Within r2SCAN meta-GGA, the (101) surface plane of Co$_{4}$Si (#87) (a half-occupied layer of Si termination above Co) is found to have a shift of the outer Si atoms toward the vacuum, relative to the slab midplane of -0.26 angstrom. The (10-10) surface plane of 6H-perovskite MgBa$_{3}$Sb$_{2}$O$_{9}$ (a half-occupied layer of Ba$_{2}$Mg$_{2}$ termination above O) was studied in r2SCAN meta-GGA, where its shift of the outer Ba atoms toward the vacuum, relative to the slab midplane equals -0.10 angstrom and its shift of the outer Mg atoms toward the vacuum, relative to the slab midplane equals -0.49 angstrom.